| Crystal | Symmetry | Theory | Result |
|---|---|---|---|
| NpPb2NaTe4 | P2/m | r2SCAN+rVV10 | VB1–VB2 splitting in the spin channel of the VBM 0.16 eV |
| Sc2CrHfS6 | R3 | r2SCAN | VB1–VB2 splitting in the spin channel of the VBM 1.10 eV |
| V3Mg2O8 | C2/m | r2SCAN+U | VB1–VB2 splitting in the spin channel of the VBM 0.11 eV |
| CuCm4O7 | C2/m | r2SCAN | VB1–VB2 splitting in the spin channel of the VBM 0.02 eV |
| EuI2 | Pnma | r2SCAN+rVV10 | VB1–VB2 splitting in the spin channel of the VBM 0.00 eV; absolute energy difference between the majority- and minority-spin VBMs 2.44 eV |
| V2LaSr3O8 | Amm2 | r2SCAN+U | VB1–VB2 splitting in the spin channel of the VBM 0.01 eV |
| Fe2OBr3 | C2/m | r2SCAN+U+rVV10 | VB1–VB2 splitting in the spin channel of the VBM 0.20 eV |
| MnZn4S5 | P3m1 | r2SCAN | VB1–VB2 splitting in the spin channel of the VBM 0.10 eV |